1. Fe₂AlB₂ MAB phase: GGA-PBE cell volume V (Z = 2) 91.63 Å³, volume per atom 9.163 Å³
2. Nb₂Si₃As (#129): r²SCAN cell volume V 190.7 Å³, number of formula units Z 2
3. LiBaSb (P63/mmc): GGA-PBEsol cell volume V 184.2 Å³, number of atoms in the cell 6, volume per atom 30.70 Å³
4. chalcopyrite cadmium germanium arsenide (#122): GGA-PBEsol cell volume V 399.5 Å³, number of formula units Z 4, volume per atom 24.97 Å³
5. Ga₂BP₃ (#156): PET-OMAD-S (machine-learned potential) cell volume V (Z = 1) 102.4 Å³, volume per atom 17.07 Å³
6. NbB₃ (#166): HSE cell volume V (hexagonal axes) 235.4 Å³, number of atoms in the cell 24
7. MgCd₃Zn₂Te₆ (#8): GGA-PBEsol cell volume V (24 atoms) 767.0 Å³
8. barium uranate (#166): r²SCAN cell volume V (hexagonal axes, 18 atoms) 269.5 Å³, volume per atom 14.97 Å³
9. Y2ZnIn (Fm-3m): GGA-PBEsol cell volume V 381.5 Å³, number of atoms in the cell 16
10. NiMnTi₂N₄ (#123): r²SCAN cell volume V 73.68 Å³, number of atoms in the cell 8, volume per atom 9.210 Å³
11. RhNi3Ag4 (R3m): r²SCAN (remark: doubtful) cell volume V (hexagonal axes) 345.4 Å³, number of formula units Z 3, volume per atom 14.39 Å³
12. Ba₃GeS₂O₃ (#160): GGA-PBEsol cell volume V (hexagonal axes) 633.3 Å³, number of atoms in the cell 27
13. LaRuBN (#129): GGA-PBEsol cell volume V (8 atoms) 109.3 Å³
14. Ag₂ZnSiSe₂Te₂ (#5): r²SCAN cell volume V (16 atoms) 429.8 Å³
15. ZnNiGaAl (#99): GGA-PBEsol cell volume V (Z = 1) 53.64 Å³
16. Sc₃Au₂Al₄ (#12): GGA-PBEsol cell volume V (Z = 2) 322.0 Å³
17. K₂Pt₅Br₁₂ (#2): r2SCAN+rVV10 cell volume V (Z = 1) 539.4 Å³
18. LuBiO₄ (#15): GGA-PBEsol cell volume V 302.8 Å³, number of formula units Z 4
19. K₂AsH (#63): r2SCAN+rVV10 cell volume V 491.5 Å³, number of formula units Z 4
20. Au₃In₂Sn (#12): PET-OMat-S (machine-learned potential) cell volume V 272.4 Å³, number of formula units Z 2
21. Ta2Mo2CN3 (P3m1): r²SCAN cell volume V (8 atoms) 84.58 Å³
22. B1 lead(II) sulfide: PET-MAD-S 1.6 (machine-learned potential) cell volume V (Z = 4) 214.2 Å³
23. Pd3Te2 (P21/m): r²SCAN cell volume V (Z = 2) 215.0 Å³
24. Zr₆ZnAg (#200): MACE-MPA-0 (machine-learned potential) cell volume V (8 atoms) 164.7 Å³, volume per atom 20.59 Å³